Simulation summary

| Crystal | Symmetry | Functional | Result |
|---|---|---|---|
| monoclinic ScBrI$_{2}$ | C2/m, monoclinic | DFT-LDA | G$_{VRH}$ 13.61 GPa; VRH-averaged elastic modulus E 33.85 GPa; Hill-averaged Poisson ratio 0.244 |
| cubic ordered In$_{0.75}$Ga$_{0.25}$Sb | P$\bar{4}$3m, cubic | PET-MAD-S 1.6 (machine-learned potential) | G$_{VRH}$ 21.95 GPa; VRH-averaged elastic modulus E 56.41 GPa; elastic stiffness coefficient c$_{11}$ 62.99 GPa; elastic stiffness coefficient c$_{12}$ 34.01 GPa; elastic stiffness coefficient c$_{44}$ 29.01 GPa; Hill-averaged Poisson ratio 0.285 |